CsCl-type LuCd (Pm-3m, cubic)
functional: r2SCAN
reflectivity (450 nm): 49 %
reflectivity (550 nm): 52 %
reflectivity (633 nm): 54 %
reflectivity (650 nm): 54 %

SrMgPt2Si2 (P-3m1, trigonal)
functional: PBEsol
B_0: 98 GPa

cubic K2PtBr6
functional: r²SCAN+rVV10
B_0: 20 GPa
measured: bulk modulus 15.2 GPa

Ti2Pt2AlSb (I-42d, tetragonal)
functional: r2SCAN
mean vibrational wavenumber of the Ti sublattice: 243 1/cm
mean vibrational wavenumber of the Pt sublattice: 122 1/cm
mean vibrational wavenumber of the Al sublattice: 288 1/cm
mean vibrational wavenumber of the Sb sublattice: 154 1/cm

LaCu2ZnGa (I-4m2)
functional: r2SCAN
abs(C_Q) for Cu: 11.6 MHz
highest NQR transition frequency for Cu: 6.06 MHz
V_zz at the Zn nucleus: 0.36 ×10²¹ V/m²
Zn-site field-gradient asymmetry parameter: 0.00
abs(C_Q) for Zn: 1.06 MHz
highest NQR transition frequency for Zn: 0.319 MHz

Sc3Ni4Zn (R-3m, rhombohedral)
functional: r2SCAN
imaginary part of the dielectric constant due to interband transitions at 3 eV: 12
imaginary part of the dielectric constant due to interband transitions at 5 eV: 11

VC2 (P6/mmm, hexagonal), on the lattice of VB2
functional: HSE12s
remark: doubtful; without LO-TO splitting
top zone-centre optical mode: 553 1/cm

La2Pd3PtGe4 (P-4m2, tetragonal)
functional: r2SCAN
shortest Pd–Ge distance: 2.50 angstrom
shortest Pt–Ge distance: 2.55 angstrom
shortest La–Ge distance: 3.31 angstrom

HoIr3B2 (P6/mmm, hexagonal)
functional: r2SCAN
unscreened Drude plasma frequency ħω_p: 4.40 eV
smallest principal Drude plasma energy ħω_p: 3.34 eV
position of the lowest plasmon resonance: 21.94 eV
percentage of solar radiation absorbed by an opaque slab: 44 %
visible light transmission (VLT) through a 10 nm film: 22 %
hyperbolic window width: 0.00 eV

Ru3Al2Si3 (P-1, triclinic), P_Si center, site 2i at 0.46 0.58 0.65, in the growth that favours it most
functional: r²SCAN with HSE06 band edges
remark: further charges may be stable
defect formation energy ΔH_D,q (q = +1, E_F = E_V): 0.74 eV
defect formation energy ΔH_D,q (q = 0, E_F = E_V): 1.33 eV

HfZr3O8 (I-42m)
functional: r2SCAN
electron Fröhlich parameter α_e: 2.68
electron-polaron binding energy E_b: 181 meV
e⁻ polaron eff. mass: 1.7 m_0
average LO phonon energy: 65 meV

Sr4As3 (I-43d)
functional: r²SCAN+rVV10
ΔH_f: -1.3 eV/atom